PBEsol run on CoHfSi [F-43m] finished: conventional cell volume = 187.0 Å³, number of formula units Z = 4
PBEsol run on Ru3V3NbTa2Ti3 [Cmm2] finished: volume of the conventional unit cell (24 atoms) = 356.0 Å³
r2SCAN+rVV10 run on MoN2 [R-3m] finished: unit cell volume (hexagonal axes, Z = 3) = 85.05 Å³, volume per atom = 9.450 Å³
MACE-MPA-0+D3(BJ) (machine-learned potential) run on In2TeSe [Cm] finished: cell volume = 783.6 Å³, number of formula units Z = 6, volume per atom = 32.65 Å³